According to r²SCAN+rVV10, LuAuTe₂ [P3m1, #156] has a unit-cell volume of 122.3 Å³ and a number of formula units Z of 1.
According to GGA-PBEsol, Ca₂BiTaO₆ [R3̄, #148] has a unit-cell volume (hexagonal axes) of 418.4 Å³ and a number of atoms in the cell of 30.
According to r²SCAN, Cs₆LaSc(AsO₄)₄ [P2/m, #10] has a unit-cell volume (28 atoms) of 534.5 Å³.
At the r²SCAN+rVV10 level, Bi₄CdSe₇ [P3̄m1, #164] shows a unit-cell volume of 335.5 Å³, a number of formula units Z of 1 and a volume per atom of 27.96 Å³.
According to SOGGA11, LuScMn₄C₄ [F222, #22] has a unit-cell volume of 452.5 Å³ and a number of formula units Z of 4.
According to r²SCAN+rVV10, BaAu₂P₄ [Fddd, #70] has a unit-cell volume of 1313 Å³ and a number of formula units Z of 8.
At the r²SCAN+U level, Rb₂AgCoO₄ [Amm2, #38] shows a unit-cell volume of 327.0 Å³ and a number of atoms in the cell of 16.
At the SevenNet-0+D3(BJ) (machine-learned potential) level, BeCdZnTe₃ [P3m1, #156] shows a unit-cell volume (6 atoms) of 167.3 Å³.
According to r²SCAN, Nd₇Mn₉O₂₈ [Pm, #6] has a unit-cell volume (Z = 1) of 511.3 Å³ and a volume per atom of 11.62 Å³.
According to r²SCAN, MgHfPtZn [F4̄3m, #216] has a unit-cell volume (Z = 4) of 269.9 Å³.
According to r²SCAN+rVV10, Cs₂Al₅F₁₇ [Immm, #71] has a unit-cell volume (48 atoms) of 671.5 Å³.
According to r²SCAN+rVV10, CaPb₂Br₆ [P6̄2m, #189] has a unit-cell volume (Z = 1) of 251.5 Å³.
At the r²SCAN+rVV10 level, alpha-NaVO₃ [C2/c, #15] shows a unit-cell volume of 537.2 Å³ and a number of formula units Z of 8.
According to SevenNet-0 (machine-learned potential), FePSe [P2₁/c, #14] has a unit-cell volume (Z = 4) of 173.8 Å³.
At the GGA-PBEsol level, GeS₂ [Fdd2, #43] shows a unit-cell volume of 1979 Å³, a number of formula units Z of 24 and a volume per atom of 27.49 Å³.
According to SevenNet-l3i5 (machine-learned potential), MnCu [P4/mmm] (remark: doubtful: it relaxed to a cell whose proportions differ from the given one's by over 8%) has a unit-cell volume of 26.56 Å³ and a number of atoms in the cell of 2.
According to r²SCAN, NaBO2 [R-3c] has a unit-cell volume (hexagonal axes) of 773.3 Å³ and a number of formula units Z of 18.
At the GGA-PBEsol level, FeCo₄ [I4/m, #87] shows a unit-cell volume (Z = 2) of 105.9 Å³.
At the HSE06 level, Cu₃Ag [P6̄m2, #187] shows a unit-cell volume of 54.73 Å³, a number of formula units Z of 1 and a volume per atom of 13.68 Å³.
At the optB88-vdW level, MoWS₄ [Cm, #8] shows a unit-cell volume of 218.8 Å³ and a number of formula units Z of 2.
At the HSE06 level, ZrTiTaGe₂ [Cmmm, #65] shows a unit-cell volume (20 atoms) of 342.3 Å³ and a volume per atom of 17.11 Å³.
According to GGA-PBEsol, CaFe2O4 [I41/amd] has a unit-cell volume of 329.3 Å³ and a number of atoms in the cell of 28.
According to SCAN, BaSO4 [Pnma] has a unit-cell volume of 346.1 Å³ and a number of formula units Z of 4.
According to PET-MAD-S 1.6+D3(BJ) (machine-learned potential), AlB₇N₈ [Cm, #8] has a unit-cell volume of 303.6 Å³ and a number of atoms in the cell of 32.
According to r²SCAN, ScTiSnN [P6̄m2, #187] has a unit-cell volume of 124.8 Å³, a number of atoms in the cell of 8 and a volume per atom of 15.60 Å³.
At the CHGNet 0.3.0 (machine-learned potential) level, Ba₂Sb₂O₅ [P2₁/c, #14] shows a unit-cell volume of 346.7 Å³ and a number of formula units Z of 2.
At the r²SCAN+rVV10 level, MnSc₂HfSe₆ [P3̄1c, #163] shows a unit-cell volume of 471.0 Å³ and a number of formula units Z of 2.
According to GGA-PBEsol, Al₂CS [R3m, #160] has a unit-cell volume (hexagonal axes) of 184.5 Å³ and a number of atoms in the cell of 12.
According to r²SCAN, LiC₂HO₂ [P1̄, #2] has a unit-cell volume (12 atoms) of 116.1 Å³.
At the GGA-PBEsol level, CaAuC₂ [Amm2, #38] shows a unit-cell volume (8 atoms) of 116.2 Å³.
At the BLYP level, willemite-II Si3N4 [I-43d] shows a unit-cell volume (28 atoms) of 282.0 Å³.
At the r²SCAN level, YScGe [P4/nmm, #129] shows a unit-cell volume (6 atoms) of 139.1 Å³.